First-principles data

Calculations on Ti$_{3}$AuSb$_{5}$ [P2$_{1}$/m] with r2SCAN+rVV10 yield a conventional cell volume of 379.6 Å³ and a number of formula units Z of 2.
With MACE-MPA-0 (machine-learned potential), we obtain for Zn$_{2}$AlInN$_{2}$O$_{2}$ [Pc] a conventional cell volume (16 atoms) of 204.0 Å³ and a volume per atom of 12.75 Å³.